Crystal  Symmetry  Method  AMSET electron drift mobility at T = 900 K [cm²/Vs]  (S²σ)_max (n-type, T = 900 K, AMSET) [μW/(cm K²)]  n-type Seebeck coefficient S (10¹⁹ cm⁻³, 900 K, AMSET) [uV/K]  ZT at optimal n-type doping (T = 900 K, assumed κ_L)  μ_e (AMSET, 900 K, second-best axis) [cm²/Vs]  Intrinsic electron–polar-phonon scattering rate at 900 K [per ps]
LaS6Y3  No. 11  AMSET without the carriers' screening of phonons (r²SCAN's bands fitted to HSE06's, with spin-orbit coupling)  5  3.0  -383  0.24  4  425.1
ordered CdSe0.75S0.25  No. 31  AMSET without the carriers' screening of phonons (r²SCAN's bands fitted to HSE06's, with spin-orbit coupling)  78  4.2  -195  0.30  76  136.6